Computed values

Calculations on Pb3Ga5 (C222) with PET-MAD-S 1.6 (machine-learned potential) yield a cell volume V (16 atoms) of 384.5 Å³.
With PET-MAD-S 1.6+D3(BJ) (machine-learned potential), we obtain for C4H3BrN2 (P21/c) a unit cell volume (40 atoms) of 484.3 Å³ and a volume per atom of 12.11 Å³.
Calculations on Cu2C (R-3m) with r2SCAN yield a cell volume V (hexagonal axes, 72 atoms) of 785.5 Å³.
Calculations on KLaRu2O6 (P4/mmm) with MACE-MPA-0 (machine-learned potential) yield a unit-cell volume (10 atoms) of 127.5 Å³.
With PET-MAD-S 1.6 (machine-learned potential), we obtain for NaScNCl (R3m) a unit-cell volume (hexagonal axes, 12 atoms) of 191.2 Å³.
Calculations on MgPd (P4/mmm) with r2SCAN yield a volume of the conventional unit cell (Z = 1) of 31.38 Å³ and a volume per atom of 15.69 Å³.
Calculations on LaSmRh4Si4 (Cmmm) with PBEsol yield a conventional cell volume of 336.8 Å³ and a number of formula units Z of 2.
Calculations on KNa2VO4 (Pmn21) with r2SCAN yield a unit cell volume (Z = 2) of 248.2 Å³ and a volume per atom of 15.51 Å³.
Calculations on PtZn2In (I-4m2) with PBEsol yield a unit cell volume of 125.3 Å³ and a number of atoms in the cell of 8.
With MACE-MPA-0 (machine-learned potential), we obtain for Ru4GeSi3 (R3) a unit cell volume (hexagonal axes) of 325.3 Å³ and a number of formula units Z of 3.
Calculations on delafossite cuprous ferrite (R-3m) with r²SCANh yield a unit cell volume (hexagonal axes) of 135.6 Å³, a number of atoms in the cell of 12 and a volume per atom of 11.30 Å³.
Calculations on HfCoP (P-6m2) with MACE-MPA-0 (machine-learned potential) yield a volume of the unit cell (3 atoms) of 42.73 Å³.
Calculations on ordered In0.25Ga0.75Sb (P-4m2) with r2SCAN yield a unit cell volume (8 atoms) of 242.8 Å³ and a volume per atom of 30.36 Å³.
With r2SCAN, we obtain for Sr2AgGa2 (Amm2) a volume of the unit cell of 267.0 Å³ and a number of formula units Z of 2.
Calculations on Nb8Pd (I4/mmm) with PBEsol yield a cell volume V (Z = 2) of 309.8 Å³.
Calculations on SnSi3Ge4 (P3m1) with PBE yield a unit cell volume of 190.3 Å³ and a number of atoms in the cell of 8.